DFT results

Calculations on the (001) surface plane of Ca4Cd3ZnHf8O24 (P-1, triclinic) with DFT-r2SCAN (remark: on (001), with the saddle 0.42 eV below the gas) yield an E_a(H2O(g) dissociative adsorption, this run's XC functional) of 0.00 eV.